{"compound": "Sc2TiN3", "space_group": "Immm", "system": "keeping the Sc2ZrN3 lattice", "method": "rMS-RPBEl", "electronic DOS in a window of about ±0.2 eV centered on the Fermi energy [states/eV per atom]": 0.272}
{"compound": "TiRhCoZn", "space_group": "F-43m", "system": "external pressure of 20 GPa", "method": "DFT-LDA", "electronic DOS in a window of about ±0.2 eV centered on the Fermi energy [states/eV per atom]": 0.173, "average electron speed at the Fermi level [10⁵ m/s]": 4.072}
{"compound": "Nb2TiMo", "space_group": "Cmm2", "system": "on the lattice of Nb2WMo", "method": "r²SCAN", "electronic DOS in a window of about ±0.2 eV centered on the Fermi energy [states/eV per atom]": 1.250, "average electron speed at the Fermi level [10⁵ m/s]": 3.511, "Drude ħω_p (rms average over x, y and z) [eV]": 5.965, "mean ρ_0 × λ over crystal directions [10⁻¹⁶ Ω m²]": 6.517}
{"compound": "Cs2NaTiBr6 (110)", "space_group": "Fm-3m", "system": "11.5 Å thick layer", "method": "GGA-PBEsol", "electronic DOS in a window of about ±0.2 eV centered on the Fermi energy [states/eV per atom]": 0.613, "near-E_F spin polarization [%]": 100, "largest local spin magnetic moment μ_spin [μB]": 1.062}